Calculated properties

Calculations on triclinic C6H15NO2 (#2) with HSE06 yield a calculated band gap of 6.78 eV.

Calculations on tetragonal nickel (Ni) (#139) with HSE06 yield a calculated band gap of 0.00 eV. In experiments on Ni (phase not stated), the band gap is 0 eV (a metal, no gap).

Calculations on tetragonal Cd2 F6 Ni1 (#136) with HSE06 yield a calculated band gap of 4.55 eV.

Calculations on monoclinic C11H18Cl3N3O3 (#7) with HSE06 yield a calculated band gap of 5.75 eV.

Calculations on Ag2CdGeSe3Te (Cm) with HSEsol yield a calculated band gap of 0.61 eV.

Calculations on rhombohedral Cs3 H3 Mo1 O3 (#146) with HSE06 yield a calculated band gap of 4.11 eV.

With evGW@r2SCAN, we obtain for monoclinic Al1 As8 Ga4 In1 Sc2 (#6) a calculated band gap of 1.35 eV.

Calculations on orthorhombic Ge1 O4 Sn1 (#65) with GW (G₀W₀@HSE06) yield a calculated band gap of 3.75 eV.